Simulation summary

HfZr2Al2 (P4/mbm) | r2SCAN | enthalpy of formation: -0.42 eV/atom
half-Heusler TaRuSb | PBEsol | enthalpy of formation: -0.36 eV/atom
Pt2Nb4N3 (P63/mmc), no spin | r2SCAN | enthalpy of formation: -1.02 eV/atom
LiVO2(OH)2 (P2_1) | r2SCAN+D4 | enthalpy of formation: -1.95 eV/atom
Rb2Pu3AsO12 (P1) | r2SCAN | enthalpy of formation: -2.37 eV/atom
Mg2Cd3S2Se3 (R3m) | PBEsol | enthalpy of formation: -0.87 eV/atom
Pb7O4(BO3)Br3 (C2/c) | revPBE (remark: it relaxed far from the starting structure) | enthalpy of formation: -1.24 eV/atom
AgTeSeBr (P21/c) | r2SCAN+rVV10 | enthalpy of formation: -0.24 eV/atom
ScTiSnC (P-3m1) | r2SCAN | enthalpy of formation: -0.77 eV/atom
CaLa2Bi2 (P4/mbm) | r2SCAN | enthalpy of formation: -1.08 eV/atom
ordered Mg0.2Hg0.8Se (P3m1) | r2SCAN+rVV10 | enthalpy of formation: -0.46 eV/atom
ErCrTeO6 (P-31c) | r2SCAN+U | enthalpy of formation: -2.43 eV/atom
rhombohedral lanthanum tungsten nitride | r2SCAN | enthalpy of formation: -1.22 eV/atom
RbGaI3 (P21/c) | r2SCAN | enthalpy of formation: -1.09 eV/atom
PdPt2In2 (C2/c) | r2SCAN | enthalpy of formation: -0.49 eV/atom
K2Lu4TaNbO12 (Cm) | rev-vdW-DF2 (remark: doubtful: it includes the strain energy of another functional's geometry) | enthalpy of formation: -3.20 eV/atom
Zr2SSeTe2 (Pm) | optB86b-vdW (remark: doubtful: it includes the strain energy of another functional's geometry) | enthalpy of formation: -1.22 eV/atom
Ho2HgPb3 (Amm2) | r2SCAN | enthalpy of formation: -0.46 eV/atom
stannite Ag2CoSnS4 | PBEsol (remark: not the ground state) | enthalpy of formation: -0.22 eV/atom
Co5Ga (P-62m) | r2SCAN | enthalpy of formation: -0.02 eV/atom
Sr2Au6Al (Fm-3m) | r2SCAN | enthalpy of formation: -0.64 eV/atom
Y4Pd12Cu (Im-3m) | r2SCAN | enthalpy of formation: -0.80 eV/atom
cubic lanthanum gallate | HSE06 (remark: doubtful: it includes the strain energy of another functional's geometry) | enthalpy of formation: -2.80 eV/atom
Si2Sn (P4/nmm) | PBEsol | enthalpy of formation: 0.25 eV/atom
Tl2Sr2TiNb2O10 (Ccc2) | r2SCAN | enthalpy of formation: -2.81 eV/atom
TlNpSbO6 (Imma) | r2SCAN | enthalpy of formation: -2.08 eV/atom
HoPSe2S2 (P-1) | r2SCAN+rVV10 | enthalpy of formation: -1.10 eV/atom
Be2SnZn2Te5 (Imm2) | PET-OMat-S+D3(BJ) (machine-learned potential) | enthalpy of formation: -0.25 eV/atom
RhGe2 (Fm-3m) | PBEsol | enthalpy of formation: -0.36 eV/atom
Sr3CoRuO6 (C2/c) | r2SCAN+U | enthalpy of formation: -2.36 eV/atom
NbMnFeGa (P-43m) | MACE-MPA-0 (machine-learned potential) | enthalpy of formation: -0.23 eV/atom
Ba2Li6In (P-3m1) | PBEsol | enthalpy of formation: -0.10 eV/atom